Computed values

| formula | space group | case | theory | result |
|---|---|---|---|---|
| orthorhombic CuP4Se4I | No. 64 | 300 K | r2SCAN+rVV10 | median speed (heat carriers along the worst direction) 1.0 km/s; median lifetime (heat carriers along the worst direction) 19 ps |
| PdSnF6 | R-3 | +0.75% biaxial strain in the (0001) plane | vdW-DF-cx | calculated band gap 0.0 eV |
| cubic Cd4Rb3CsCl12 | No. 204 | - | r2SCAN+rVV10 | energy of formation -1.8 eV/atom |
| tetragonal Zn11Eu | No. 141 | Ni incorporated on the Zn sublattice (site 1 of 3), substituted fraction x = 1/22 | DFT-PBEsol | lattice constant a 10.41 Å; lattice constant c 6.671 Å; mean distance from the doped site to its 12 nearest neighbours 2.742 Å; change in volume per atom -1.444 % |
| tetragonal Rh2SrBaSi2 | No. 99 | - | r2SCAN+rVV10 | plasma frequency 2.80 eV; rms Fermi velocity 4.13 ×10⁵ m/s; resistivity times mean free path 26.8 ×10⁻¹⁶ Ω m²; lowest plasma frequency 2.62 eV; highest plasma frequency 3.14 eV; resistivity times mean free path along best axis 21.8 ×10⁻¹⁶ Ω m² |
| monoclinic PuCu2Ra2S5 | No. 12 | - | r2SCAN+rVV10 | effective density of valence states at 300 K 4e+19 per cm³; distance to the next valence band of its spin 0.00 eV; distance to the valence top of the other spin 0.09 eV |
| tetragonal Ir5WSc2B2 | No. 127 | - | DFT-r2SCAN | colour CIELAB (L*) 79; colour CIELAB (a*) -2; colour CIELAB (b*) 3; colour CIELAB (C*) 4 |
| beta-Si3N4 | No. 176 | O–Al complex (O_i–Al_Si) | DFT-HSE06 | metastable transition level above valence band (-1/-2) 3.32 eV; metastable transition level below conduction band (-1/-2) 2.46 eV |
| tetragonal GaPd4Y2Ge3 | No. 115 | - | DFT-r2SCAN | bulk modulus 127 GPa |
| tetragonal AuPd4La2Sb3 | No. 115 | - | DFT-r2SCAN | states at Fermi level with spin-orbit coupling 0.36 per eV per atom |
| tetragonal V4SrNa2O12 | No. 125 | - | DFT-HSE06 | calculated least direct gap 4.58 eV; calculated band gap with spin-orbit coupling 4.58 eV |
| K3NaTe4 | Immm | - | r2SCAN+rVV10 | energy above hull 88 meV/atom; cohesive energy 2.64 eV/atom; density 3.36 g/cm³; formation energy with spin-orbit coupling -0.897 eV/atom |
| rhombohedral HgCa3Br8 | No. 166 | - | DFT-HSE06 | calculated least direct gap 2.85 eV; calculated band gap with spin-orbit coupling 2.79 eV; calculated least direct gap with spin-orbit coupling 2.79 eV |
| La3Ta2N6 | I4/mmm | - | DFT-r2SCAN | superconducting temperature at other mu star (0.10) 0.74 K; superconducting temperature at other mu star (0.16) 0.00 K |
| monoclinic IrO9Se3 | No. 9 | - | r2SCAN+rVV10 | hole mass (at 2° from the normal to the ab plane) 2.8 m_e; hole mass (along b) 6.3 m_e; hole mass (at 2° from a) 12 m_e |
| Y3Pd20P6 | Fm-3m | - | DFT-r2SCAN | phonon-limited resistivity at 300 K 70 μΩ cm |